Computed values

r2SCAN+U run on TaCrCa₂O₆(001) in P2₁/c, terminated by 2 O, with CrTa beneath, from the bulk band edges finished: surface IP = 5.50 eV
r²SCAN run on GaIn₃PSb₃ in R3m, at 1.5 GPa finished: unit cell dimension a = 4.404 angstrom, unit-cell parameter c = 43.32 angstrom, ρ = 5.549 g/cm³, average distance from each atom to its closest neighbor = 2.645 angstrom, shortest Ga–neighbor distance in the first coordination shell = 2.628 angstrom, maximum distance from Ga to its first-shell neighbors = 2.674 angstrom
HSE run on K2WF6 in C2/m finished: largest sphere-integrated W moment magnitude = 0.91 Bohr magnetons
r²SCAN run on Al₂Si₂O₇ in C2/c finished: ρ = 3.19 g/cm³, E_hull (compound itself excluded from the hull) = 8 meV/atom, cohesive energy of the solid = 6.46 eV per atom; vs measured: Al2Si2O7 (metakaolinite): density = 2.6 g/cm³ (298 K)
r²SCAN run on Co₂ZrSi₂ in I4/mmm finished: enthalpy of formation = -0.74 eV per atom
r2SCAN+rVV10 run on vacancy-ordered double perovskite PdCs₂I₆ finished: incompressibility = 15 GPa
r2SCAN+rVV10 run on BiOBr monolayer/Pb(100) finished: unrelaxed W_sep = 0.265 J/m2, out-of-plane spacing between the 2D layer and the electrode = 3.45 angstrom, contact work function = 3.97 eV, vacuum-level shift ΔE_vac upon sheet adsorption = 0.484 eV
HSE06 with spin–orbit coupling run on Sr3Ga3N5 in P-1, holes finished: Seebeck coefficient S at T = 300 K and doping concentration 1e+18 cm⁻³ = 584 uV/K, Seebeck coefficient S at T = 300 K and doping concentration 1e+19 cm⁻³ = 387 uV/K, Seebeck coefficient S at T = 300 K and doping concentration 1e+20 cm⁻³ = 205 uV/K, Seebeck coefficient S at T = 300 K and doping concentration 1e+21 cm⁻³ = 59 uV/K
r²SCAN run on LuAP in I4/mcm finished: energy above the convex hull = 100 meV/atom, cohesive energy of the solid = 6.81 eV per atom, ρ = 8.47 g/cm³; vs measured: LuAlO3 (perovskite, Pnma): density = 8.34 g/cm³ (single crystal)
r2SCAN+D3(BJ) run on C7H7ClO4 in P-1 (remark: doubtful) finished: m_e* = 6.59 m_e
GGA-PBEsol run on BiSbWO₆ in Cm finished: ρ = 8.335 g/cm³, average distance from each atom to its closest neighbor = 2.003 angstrom, unit cell dimension a = 16.13 angstrom, unit cell dimension b = 3.774 angstrom, unit-cell parameter c = 8.174 angstrom, lattice angle β of the conventional cell = 102.0 degrees
r2SCAN+U run on AlCoCu₂Sr₂O₇ in Ima2 finished: m_e* = 4.10 m_e
MS-PBEl run on L10 IrV(101) in P4/mmm, 8.7 Å film (remark: doubtful: it includes the strain energy of another functional's geometry) finished: γ_surf = 2.59 J/m2
PET-MAD-S 1.6 (machine-learned potential) run on Ti2ZnN in P63/mmc, +1% biaxial strain in the (0001) plane finished: elastic strain energy = 2.260 meV/atom, mean in-plane normal stress in the tension-positive convention = 2.803 GPa
r²SCAN run on NbV3Se10 in P1 finished: V/N = 21.7 Å³/atom
HSE run on huntite (CaMg₃C₄O₁₂), O vacancy (V_O), site 18f at 0.01 0.21 0.18 finished: (0/2+) CTL above the VBM = 2.71 eV, (0/2+) CTL below the CBM = 4.33 eV, acceptor ionization energy (1-/0) = 5.95 eV, (1-/0) CTL below the CBM = 1.08 eV, (2-/1-) CTL above the VBM = 6.69 eV, (2-/1-) CTL below the CBM = 0.35 eV